DFT results

Formula  Space group  Method  Result
A15 Ta3Sn  -  GGA-PBEsol  cell volume (Z = 2) 145.6 Å³
Cu2Nb4O11  P2_1  r²SCAN+U  unit cell volume 424.0 Å³; number of atoms in the cell 34
In9SnBi2  P4/mmm  GGA-PBEsol  unit cell volume (12 atoms) 322.1 Å³
Pb5MgSe3Te3  P3m1  MACE-MPA-0 (machine-learned potential)  cell volume V 372.9 Å³; number of formula units Z 1
Cs2Zn5(HPO4)6·4H2O  P-1  r²SCAN+rVV10  volume of the conventional unit cell 652.8 Å³; number of formula units Z 1
ScPt6Zn5  Cmmm  r²SCAN  cell volume V (24 atoms) 351.4 Å³
SrTiO2Se  Pmm2  SevenNet-0 (machine-learned potential)  cell volume V (5 atoms) 91.20 Å³; volume per atom 18.24 Å³
LaCd2  P6/mmm  r²SCAN  unit cell volume (Z = 1) 80.73 Å³